Calculated properties

At the r²SCAN level, NaNdS2 [R-3m, #166] shows a unit-cell volume (hexagonal axes) of 293.5 Å³ and a number of formula units Z of 3. At the r2SCAN+U level, FeThI5Br [Cc, #9] shows a unit-cell volume of 1365 Å³, a number of formula units Z of 4 and a volume per atom of 42.66 Å³.